Calculated properties

magnesium monoxide (P4$_2$/mnm) by PBE+D3(BJ) → unit cell volume 101.0 Å³, number of atoms in the cell 8, volume per atom 12.63 Å³
SrCaPd$_2$Zn (Imm2) by AM05 → unit cell volume (Z = 2) 219.3 Å³
B2 PdZn (Pm-3m) by r2SCAN → unit cell volume (Z = 1) 27.84 Å³
Mg$_2$RuGa (P6$_3$/mmc) by PBEsol → unit cell volume 138.4 Å³, number of atoms in the cell 8
CsNaSnSi$_5$As$_4$P$_2$ (P2$_1$/m) by r2SCAN → unit cell volume 787.1 Å³, number of formula units Z 2, volume per atom 28.11 Å³
Zr$_2$IrIn (P4/mmm) by r2SCAN → unit cell volume (4 atoms) 79.48 Å³
Ti$_3$Ni (P4/mmm) by MACE-MPA-0 (machine-learned potential) → unit cell volume 61.15 Å³, number of atoms in the cell 4
potassium tetrafluorocuprate(II) (Cmce) by r2SCAN → unit cell volume 432.3 Å³, number of formula units Z 4, volume per atom 15.44 Å³
ZrGeTe4 (Cmc21) by PBE+D3(BJ) → unit cell volume 674.6 Å³, number of formula units Z 4
AuCu$_4$Ag$_2$In$_2$ (C2/m) by GAM → unit cell volume (18 atoms) 305.5 Å³
LiScS$_2$ (P$\bar{6}$m2) by PBEsol → unit cell volume (Z = 1) 81.81 Å³
GaAl$_3$PN$_2$As (Pm) by LDA → unit cell volume 120.3 Å³, number of formula units Z 1